DFT results

Crystal	Symmetry	System	Functional	Result	experiment
Rb4KTl3Br8	R-3m	-	r²SCAN+rVV10	effective mass of electrons 0.53 m_e	-
SrCuScSe2S	#63	Se_S, optimal growth conditions for forming the defect	r²SCAN with HSE06 band edges	formation energy with the Fermi level at midgap 0.02 eV	-
Gd2Mo2C3	C2/m	-	r²SCAN	C46 -13.2 GPa	-
K2SiO3	#14	-	r²SCAN	energy above the ground-state hull 5 meV atom⁻¹; cohesion energy 5.01 eV atom⁻¹; crystal density 2.56 g/cm3	K2SiO3 (orthorhombic): density = 2.417 g/cm³